| crystal | symmetry | functional | volume of the unit cell (5 atoms) [Å³] |
|---|---|---|---|
| Cs4Te | Pm-3m, cubic | PBE | 442.0 |